According to r2SCAN+rVV10, Ba2SnSb2 (space group No. 36) (at 300 K) has a cubic anharmonic force as a percentage of the harmonic force at classical thermal displacements of 21, a percentage of the inverse lifetime of heat-carrying phonons due to four-phonon collisions of 6 and a percentage contribution of tunneling to thermal conductivity of 8. At the r2SCAN level, Sr3SbBO3 (space group No. 194) (at 300 K) shows a cubic anharmonic force as a percentage of the harmonic force at classical thermal displacements of 15, a percentage of the inverse lifetime of heat-carrying phonons due to four-phonon collisions of 8 and a percentage contribution of tunneling to thermal conductivity of 5. At the r2SCAN+rVV10 level, Cu2CrS4 (space group No. 121) (at 600 K) shows a cubic anharmonic force as a percentage of the harmonic force at classical thermal displacements of 25, a percentage of the inverse lifetime of heat-carrying phonons due to four-phonon collisions of 16 and a percentage contribution of tunneling to thermal conductivity of 5. According to r2SCAN, LaZnPO (space group No. 166) (at 300 K) has a cubic anharmonic force as a percentage of the harmonic force at classical thermal displacements of 18, a percentage of the inverse lifetime of heat-carrying phonons due to four-phonon collisions of 6 and a percentage contribution of tunneling to thermal conductivity of 2. According to r2SCAN+rVV10, Ca4BiSbO (space group No. 107) (at 300 K) has a cubic anharmonic force as a percentage of the harmonic force at classical thermal displacements of 16, a percentage of the inverse lifetime of heat-carrying phonons due to four-phonon collisions of 23 and a percentage contribution of tunneling to thermal conductivity of 10. According to r2SCAN, AgMg3(CO3)4 (space group No. 5) (at 600 K) has a cubic anharmonic force as a percentage of the harmonic force at classical thermal displacements of 19, a percentage of the inverse lifetime of heat-carrying phonons due to four-phonon collisions of 22 and a percentage contribution of tunneling to thermal conductivity of 36. According to r2SCAN, La2ZrS5 (space group No. 62) (at 600 K) has a cubic anharmonic force as a percentage of the harmonic force at classical thermal displacements of 21, a percentage of the inverse lifetime of heat-carrying phonons due to four-phonon collisions of 14 and a percentage contribution of tunneling to thermal conductivity of 28. According to r2SCAN+rVV10, Cu2MgSnTe4 (space group No. 82) (at 300 K) has a cubic anharmonic force as a percentage of the harmonic force at classical thermal displacements of 22, a percentage of the inverse lifetime of heat-carrying phonons due to four-phonon collisions of 19 and a percentage contribution of tunneling to thermal conductivity of 1. At the r2SCAN level, Co5PtS8 (space group No. 216) (at 300 K) shows a cubic anharmonic force as a percentage of the harmonic force at classical thermal displacements of 17, a percentage of the inverse lifetime of heat-carrying phonons due to four-phonon collisions of 4 and a percentage contribution of tunneling to thermal conductivity of 2. According to r2SCAN, BiCuO3 (space group No. 62) (at 300 K) has a cubic anharmonic force as a percentage of the harmonic force at classical thermal displacements of 15, a percentage of the inverse lifetime of heat-carrying phonons due to four-phonon collisions of 8 and a percentage contribution of tunneling to thermal conductivity of 4. At the r2SCAN+U level, Cs4CdNi3F12 (space group R-3m) (at 300 K) shows a cubic anharmonic force as a percentage of the harmonic force at classical thermal displacements of 26, a percentage of the inverse lifetime of heat-carrying phonons due to four-phonon collisions of 10 and a percentage contribution of tunneling to thermal conductivity of 18. At the r2SCAN level, Gd2Ge2O7 (space group No. 227) (at 300 K) shows a cubic anharmonic force as a percentage of the harmonic force at classical thermal displacements of 12, a percentage of the inverse lifetime of heat-carrying phonons due to four-phonon collisions of 12 and a percentage contribution of tunneling to thermal conductivity of 10. According to r2SCAN, BaGaGeH (space group No. 156) (at 600 K) has a cubic anharmonic force as a percentage of the harmonic force at classical thermal displacements of 30 and a percentage contribution of tunneling to thermal conductivity of 3. At the r2SCAN+U level, La3MoO6 (space group No. 148) (at 600 K) shows a cubic anharmonic force as a percentage of the harmonic force at classical thermal displacements of 22, a percentage of the inverse lifetime of heat-carrying phonons due to four-phonon collisions of 6 and a percentage contribution of tunneling to thermal conductivity of 15. According to r2SCAN+rVV10, Ba2MnHfSe5 (space group No. 36) (at 300 K) has a cubic anharmonic force as a percentage of the harmonic force at classical thermal displacements of 20, a percentage of the inverse lifetime of heat-carrying phonons due to four-phonon collisions of 9 and a percentage contribution of tunneling to thermal conductivity of 12. According to r2SCAN, KYO2 (space group No. 166) (at 300 K) has a cubic anharmonic force as a percentage of the harmonic force at classical thermal displacements of 17, a percentage of the inverse lifetime of heat-carrying phonons due to four-phonon collisions of 8 and a percentage contribution of tunneling to thermal conductivity of 2.